Computed values

HSE06 gives Al_Sc–V_Sc in C-type Sc2O3 (remark: the host may rearrange around Al_Sc–v_Sc(+2); another spin is within 0.1 eV) a total magnetic moment in charge state +2 of 1 μB. r²SCAN gives the La2TiVO6 (111) surface in C2/m a VBM depth below vacuum of 3.18 eV. r2SCAN+rVV10 gives a-GeSbTeSe (atomic ratio Ge:Sb:Te:Se = 48:7:15:30) (remark: a learned potential made the glass) a material density of 5.170 g/cc, a modulus of elasticity in tension of 33.173 GPa, an average coordination number of 3.057, a mean nearest-neighbour bond distance of 2.573 angstrom and an E_form of -0.028 eV per atom. HSE06 gives a Zn_Ga center (site 2 of 2) in InGaBAs3 in P1 (1 out of 4) a calculated widest DOS gap near the Fermi level EF of 0.331 eV and a calculated gap between the highest occupied and lowest unoccupied levels of 0.000 eV.